Calculated properties

cubic MnCu3 (Pm-3m, cubic) | r2SCAN+DMFT at 600 K with a fixed double counting | magnetic ions' share of the states at the poorer edge of the gap by DMFT, taken as 0 if there is no gap or a wide band sets it 0.00 % | mean lasting moment of the Mn atoms by DMFT 3.58 μB
monoclinic Ba2Mg(PO4)2 (P21/c, monoclinic) | r²SCAN | formation energy -3.06 eV/atom
tetragonal LaIr2Si (I41/amd, tetragonal) | r²SCAN (remark: metallic, and in good metals electrons carry most of the heat) | bulk over shear modulus 2.45 | longitudinal sound speed 4.67 km/s | transverse sound speed 2.40 km/s | mean sound speed 2.69 km/s | Debye temperature 300 K | minimum lattice thermal conductivity 0.74 W/(m K)
orthorhombic molybdic oxide, Li interstitial (Li_i), equilibrated with the crystal's decomposition phases | r2SCAN+rVV10 with HSE06 band edges (remark: further charges may be stable) | formation energy with Fermi level in mid gap -0.06 eV